Computed values

* La<sub>2</sub>ZnS<sub>4</sub> (P2<sub>1</sub>/m): DFT-r2SCAN electron density-of-states effective mass 0.47 m_e, effective density of states in the conduction band at 300 K 8.2e+18 cm⁻³, CB1–CB2 separation 1.28 eV, hole effective mass m<sub>h</sub>* 0.70 m_e, hole density-of-states effective mass 1.2 m_e, N<sub>v</sub> at 300 K 3.5e+19 cm⁻³
* ordered Sn<sub>0.25</sub>Si<sub>0.25</sub>Ge<sub>0.5</sub> (Pmm2): DFT (LDA) volume per atom 24.2 Å^3/atom
* (001)-oriented YMoN<sub>3</sub> surface (C2/c), N termination above 2 N: DFT-r2SCAN occupied surface-state energy relative to the VBM 0.40 eV, isotropic surface stress f (tensile positive) 3.7 N/m
* Br8 Ce1 Co2 (C2/c): r2SCAN+U+rVV10 maximum local spin magnetic moment μ<sub>spin</sub> within a sphere 2.55 μ_B, relative energy of the lowest-lying non-altermagnetic spin structure (lowest altermagnet taken as zero) -1.1 meV per magnetic atom
* ordered AlP<sub>0.5</sub>Sb<sub>0.5</sub> (Pmc2<sub>1</sub>), -1% (001) biaxial strain: DFT-r2SCAN calculated energy band gap 1.18 eV
* Ta8Os (I4/mmm): DFT-r2SCAN shear modulus 73 GPa, Young's modulus 198 GPa
* LiDyS<sub>2</sub> (R-3m): DFT-r2SCAN (remark: 4f levels left out) band gap pressure coefficient -81.0 meV/GPa, calculated band gap volume deformation potential 4.10 eV, calculated rate of change of the minimum vertical gap with the natural logarithm of volume 2.51 eV, incompressibility K 50.6 GPa
* hausmannite (manganese(II,III) oxide): r2SCAN, with HSE06's ε∞ ω<sub>max</sub>(Γ) with LO–TO splitting 708 cm⁻¹, static birefringence 0.0758